RbH2PO4·H2O (space group P21/c) / r²SCAN / occupation n_4p per Rb atom: 6.0 / occupied Rb 4p band center relative to the valence band maximum: -7.79 eV / occupation n_1s per H atom: 0.4 / occupied H 1s band center relative to the valence band maximum: -6.54 eV / occupation n_3p per P atom: 1.1 / occupied P 3p band center relative to the valence band maximum: -4.82 eV
La4Au9Al13 (space group P-6m2) / r²SCAN / occupation n_5d per La atom: 2.3 / lanthanum 5d band centre (filled states only, Fermi level at zero): -2.46 eV / occupation n_4f per La atom: 0.2 / lanthanum 4f band centre (filled states only, Fermi level at zero): -1.97 eV / occupation n_5d per Au atom: 9.5 / gold 5d band centre (filled states only, Fermi level at zero): -5.81 eV